{"formula": "LiInTeSe", "sg": "I2₁2₁2₁, orthorhombic", "xc": "r2SCAN+rVV10", "cell volume [Å³]": 465.3, "number of atoms in the cell": 16, "volume per atom [Å³]": 29.08}
{"formula": "MnP-type zirconium monotelluride", "xc": "PET-MAD-S 1.6 (machine-learned potential)", "cell volume [Å³]": 198.8, "number of atoms in the cell": 8}
{"formula": "Ag₂AuSn", "sg": "P4/mmm, tetragonal", "xc": "PBEsol", "cell volume (Z = 1) [Å³]": 73.05}
{"formula": "fluorite-type PtSn2", "sg": "Fm-3m", "xc": "PET-MAD-S 1.6 (machine-learned potential)", "cell volume [Å³]": 272.0, "number of formula units Z": 4}
{"formula": "wurtzite CdTe", "sg": "P63mc", "xc": "PBEsol", "cell volume (Z = 2) [Å³]": 135.5}
{"formula": "wolframite-type scandium orthotantalate", "sg": "P2/c, monoclinic", "xc": "PBEsol", "cell volume [Å³]": 139.2, "number of atoms in the cell": 12}
{"formula": "MgCu5Ge2", "sg": "P4/mmm", "xc": "r²SCAN", "cell volume (Z = 1) [Å³]": 106.4}
{"formula": "RhNiTi2Al4", "sg": "Imm2", "xc": "SevenNet-0 (machine-learned potential)", "remark": "doubtful: it relaxed to a cell whose proportions differ from the given one's by over 8%", "cell volume [Å³]": 465.2, "number of atoms in the cell": 32, "volume per atom [Å³]": 14.54}
{"formula": "RuNi", "sg": "R3̄m, rhombohedral", "xc": "PET-OMAD-S (machine-learned potential)", "cell volume (hexagonal axes, 6 atoms) [Å³]": 72.27}
{"formula": "caesium auride", "sg": "Pm3̄m, cubic", "xc": "r2SCAN+rVV10", "cell volume (Z = 1) [Å³]": 73.56, "volume per atom [Å³]": 36.78}
{"formula": "LiMgPdSb", "sg": "F4̄3m, cubic", "xc": "r²SCAN", "cell volume (16 atoms) [Å³]": 275.0, "volume per atom [Å³]": 17.19}
{"formula": "Sc₂GeSe", "sg": "P6₃/mmc, hexagonal", "xc": "r²SCAN", "cell volume (Z = 2) [Å³]": 168.6}
{"formula": "Mn₃Se₂S", "sg": "P6̄m2, hexagonal", "xc": "r2SCAN+rVV10", "cell volume (6 atoms) [Å³]": 112.7}
{"formula": "In₆N₂P₂SbAs", "sg": "P1, triclinic", "xc": "r²SCAN", "cell volume (Z = 1) [Å³]": 281.9}
{"formula": "MgSn₈", "sg": "I4/mmm, tetragonal", "xc": "PET-OMat-S (machine-learned potential)", "cell volume (18 atoms) [Å³]": 485.0}
{"formula": "BeCd₅", "sg": "R32, rhombohedral", "xc": "PBEsol", "cell volume (hexagonal axes, Z = 3) [Å³]": 340.4}
{"formula": "Si₈C₂Sn₃Ge₃", "sg": "C2, monoclinic", "xc": "PET-OMAD-S (machine-learned potential)", "cell volume (32 atoms) [Å³]": 626.9}
{"formula": "Cd₅SSe₂Te₂", "sg": "Cm, monoclinic", "xc": "Stillinger-Weber (force field)", "cell volume [Å³]": 588.8, "number of formula units Z": 2, "volume per atom [Å³]": 29.44}
{"formula": "WMoSe₆", "sg": "P3m1, trigonal", "xc": "PBEsol", "cell volume [Å³]": 707.4, "number of formula units Z": 3}
{"formula": "rutile CrO2", "sg": "P42/mnm", "xc": "PBE", "cell volume (6 atoms) [Å³]": 57.85}
{"formula": "MgSc₂Ni", "sg": "P4/mmm, tetragonal", "xc": "MACE-MPA-0 (machine-learned potential)", "cell volume (Z = 1) [Å³]": 79.15}
{"formula": "BiTaS2", "sg": "P63/mmc", "xc": "r2SCAN+rVV10", "cell volume [Å³]": 171.7, "number of atoms in the cell": 8}
{"formula": "MgHg₃Te₄", "sg": "P4̄3m, cubic", "xc": "SG4", "cell volume [Å³]": 273.8, "number of atoms in the cell": 8}
{"formula": "pyrite FeS2", "sg": "Pa-3", "xc": "LDA", "cell volume [Å³]": 147.7, "number of atoms in the cell": 12}